Computed values

In2AgTe4 [I-4, #82] was studied in r2SCAN+rVV10, where its mean Bader basin volume (Ag) equals 24.5 Å³, its mean Bader basin volume (In) equals 24.5 Å³ and its mean Bader basin volume (Te) equals 40.1 Å³.
Within r2SCAN, Ga2Co2La [I4/mmm, #139] is found to have a mean Bader basin volume (La) of 21.7 Å³, a mean Bader basin volume (Co) of 15.7 Å³ and a mean Bader basin volume (Ga) of 18.0 Å³.
Within r2SCAN, BaGeTeO6 [P312, #149] is found to have a mean Bader basin volume (Ba) of 25.9 Å³, a mean Bader basin volume (Ge) of 6.2 Å³, a mean Bader basin volume (Te) of 8.7 Å³ and a mean Bader basin volume (O) of 15.2 Å³.
Within r2SCAN+rVV10, Pt2OsLa6Cl3 [C2/m, #12] is found to have a mean Bader basin volume (La) of 24.3 Å³, a mean Bader basin volume (Os) of 32.7 Å³, a mean Bader basin volume (Pt) of 34.5 Å³ and a mean Bader basin volume (Cl) of 31.0 Å³.